YRe₃B₂ (P6/mmm, #191) by r2SCAN meta-GGA => unit-cell volume 82.80 Å³, number of formula units Z 1
Ga₃AsP₂O₁₂ (C2, #5) by DFT (PBEsol) => unit-cell volume 477.4 Å³, number of atoms in the cell 36, volume per atom 13.26 Å³
A15 Nb₃Al by r2SCAN meta-GGA => unit-cell volume 139.0 Å³, number of formula units Z 2
ZrRuZnIn (F-43m) by DFT (PBEsol) => unit-cell volume (Z = 4) 270.9 Å³, volume per atom 16.93 Å³
Ca5Si2Bi (I4/mcm) by r2SCAN meta-GGA => unit-cell volume (Z = 4) 909.1 Å³, volume per atom 28.41 Å³
HoVB4 (P6/mmm) by DFT (PBEsol) => unit-cell volume 56.22 Å³, number of atoms in the cell 6, volume per atom 9.370 Å³
TiB (Pnma) by r2SCAN meta-GGA => unit-cell volume 84.72 Å³, number of atoms in the cell 8, volume per atom 10.59 Å³
ordered Rb₀.₇₅Na₀.₂₅LiS (P4̄3m, #215) by DFT (PBE) => unit-cell volume (12 atoms) 327.5 Å³
WMoRuCu (Pmm2, #25) by DFT (PBEsol) => unit-cell volume 55.95 Å³, number of formula units Z 1, volume per atom 13.99 Å³
CaIr₂B₂ (Fddd, #70) by HSE06 hybrid DFT => unit-cell volume (40 atoms) 581.5 Å³, volume per atom 14.54 Å³
TiCoNiAl (P4mm, #99) by DFT (PBE) => unit-cell volume (Z = 1) 51.09 Å³
ZrCl₃ (C2/m, #12) by r²SCAN+rVV10 => unit-cell volume 407.5 Å³, number of formula units Z 4
BaSn4Sb2 (R-3m) by r²SCAN+rVV10 => unit-cell volume (hexagonal axes) 676.8 Å³, number of atoms in the cell 21, volume per atom 32.23 Å³
SrCl2 (Pnnm) by PET-OMat-S+D3(BJ) (machine-learned potential) => unit-cell volume 198.6 Å³, number of atoms in the cell 6
ordered TiSSe₀.₅Te₀.₅ (Pm, #6) by rVV10 => unit-cell volume (6 atoms) 137.2 Å³, volume per atom 22.87 Å³
Ba₂TiMnSe₆ (P3̄m1, #164) by DFT (PBEsol) (remark: not the ground state) => unit-cell volume 241.7 Å³, number of formula units Z 1